Crystal; Symmetry; Theory; Result
ZnInGaS₄; I4̄, #82; r²SCAN; "electrons per atom (filled shells, Zn 3d) 10; band centre from the valence band top (filled shells, Zn 3d) -5.87 eV; electrons per atom (filled shells, In 5s) 0.9; band centre from the valence band top (filled shells, In 5s) -5.97 eV; electrons per atom (filled shells, In 5p) 1.5; electrons per atom (filled shells, Ga 4s) 0.9"
CaLaMn2O6; P21/m; r2SCAN+U; "electrons per atom (filled shells, La 5d) 1.2; band centre from the Fermi level (filled shells, La 5d) -4.04 eV; electrons per atom (filled shells, La 4f) 0.2; band centre from the Fermi level (filled shells, La 4f) -3.02 eV; electrons per atom (filled shells, Mn 3d) 4.8; band centre from the Fermi level (filled shells, Mn 3d) -4.57 eV"
Sc2In3; P4/m; r²SCAN; "electrons per atom (filled shells, Sc 3d) 1.9; band centre from the Fermi level (filled shells, Sc 3d) -1.45 eV; electrons per atom (filled shells, In 5s) 1.1; band centre from the Fermi level (filled shells, In 5s) -5.70 eV; electrons per atom (filled shells, In 5p) 2.3; band centre from the Fermi level (filled shells, In 5p) -2.85 eV"
YFeC₂; Amm2, #38; r²SCAN; "electrons per atom (filled shells, Y 4d) 1.9; band centre from the Fermi level (filled shells, Y 4d) -3.58 eV; electrons per atom (filled shells, Fe 3d) 6.6; band centre from the Fermi level (filled shells, Fe 3d) -2.64 eV; electrons per atom (filled shells, C 2p) 3.3; band centre from the Fermi level (filled shells, C 2p) -5.09 eV"
CsTlGe₂F₆; C2/c, #15; r²SCAN; "electrons per atom (filled shells, Ge 4s) 1.5; band centre from the valence band top (filled shells, Ge 4s) -4.27 eV; electrons per atom (filled shells, Ge 4p) 1.1; band centre from the valence band top (filled shells, Ge 4p) -3.42 eV; electrons per atom (filled shells, F 2p) 5.6; band centre from the valence band top (filled shells, F 2p) -4.11 eV"
In₃Ga; Pmmn, #59; r²SCAN; "electrons per atom (filled shells, In 5s) 1.2; band centre from the Fermi level (filled shells, In 5s) -4.69 eV; electrons per atom (filled shells, In 5p) 1.7; band centre from the Fermi level (filled shells, In 5p) -3.65 eV; electrons per atom (filled shells, Ga 4s) 1.2; band centre from the Fermi level (filled shells, Ga 4s) -5.66 eV"
Tl₃Ag₂PaSe₆; C2/m, #12; r2SCAN+rVV10; "electrons per atom (filled shells, Tl 6s) 1.8; band centre from the Fermi level (filled shells, Tl 6s) -4.69 eV; electrons per atom (filled shells, Tl 6p) 1.0; electrons per atom (filled shells, Ag 4d) 9.7; band centre from the Fermi level (filled shells, Ag 4d) -4.10 eV; electrons per atom (filled shells, Pa 6d) 2.8"
La₄O₄Te₃; Amm2, #38; r²SCAN; "electrons per atom (filled shells, Te 5s) 1.8; band centre from the valence band top (filled shells, Te 5s) -10.92 eV; electrons per atom (filled shells, Te 5p) 4.4; band centre from the valence band top (filled shells, Te 5p) -2.46 eV"
TlBiMg2O6; R3; r²SCAN; "electrons per atom (filled shells, Tl 6s) 0.8; band centre from the valence band top (filled shells, Tl 6s) -4.99 eV; electrons per atom (filled shells, Tl 6p) 0.7; band centre from the valence band top (filled shells, Tl 6p) -2.69 eV; electrons per atom (filled shells, Bi 6s) 1.0; band centre from the valence band top (filled shells, Bi 6s) -8.39 eV"
V₂MnFe; P4/mmm, #123; r²SCAN; "electrons per atom (filled shells, V 3d) 3.9; band centre from the Fermi level (filled shells, V 3d) -2.15 eV; electrons per atom (filled shells, Mn 3d) 5.8; band centre from the Fermi level (filled shells, Mn 3d) -2.69 eV; electrons per atom (filled shells, Fe 3d) 6.7; band centre from the Fermi level (filled shells, Fe 3d) -3.19 eV"
C₁₅H₁₁N₃O₃; Cc, #9; r2SCAN+rVV10; "electrons per atom (filled shells, C 2p) 2.7; band centre from the valence band top (filled shells, C 2p) -4.94 eV; electrons per atom (filled shells, H 1s) 0.6; band centre from the valence band top (filled shells, H 1s) -6.66 eV; electrons per atom (filled shells, O 2p) 4.5; band centre from the valence band top (filled shells, O 2p) -3.84 eV"
CsBi₃S₅; Pnma, #62; r2SCAN+rVV10; "electrons per atom (filled shells, Cs 5p) 6.0; band centre from the valence band top (filled shells, Cs 5p) -7.91 eV; electrons per atom (filled shells, Bi 6s) 2.0; band centre from the valence band top (filled shells, Bi 6s) -9.79 eV; electrons per atom (filled shells, Bi 6p) 2.2; electrons per atom (filled shells, S 3p) 4.8"